Q: What does r²SCAN give for Fe3Rh12Ga in P4/mmm?
A: The Fe 3d PDOS per atom integrated over occupied states is 6.4, the occupied Fe 3d band centre relative to E_F is -3.65 eV, the Rh 4d PDOS per atom integrated over occupied states is 8.3, the occupied Rh 4d band centre relative to E_F is -2.82 eV, the Ga 4s PDOS per atom integrated over occupied states is 1.1 and the occupied Ga 4s band centre relative to E_F is -7.33 eV.

Q: What does r²SCAN give for SnRh4Si3 in Pm?
A: The Rh 4d PDOS per atom integrated over occupied states is 8.4, the occupied Rh 4d band centre relative to E_F is -2.95 eV, the Sn 5s PDOS per atom integrated over occupied states is 1.3, the occupied Sn 5s band centre relative to E_F is -7.91 eV, the Sn 5p PDOS per atom integrated over occupied states is 2.5 and the occupied Sn 5p band centre relative to E_F is -3.84 eV.